Computed values

crystal & symmetry & theory & result \\
\hline
SrSnSe2 & P4/mmm & r2SCAN & net magnetic moment μ 0.0 μ_B/atom \\
Sc-Mg compound ScMg$_2$ & P6/mmm & r2SCAN & bulk modulus B 47 GPa \\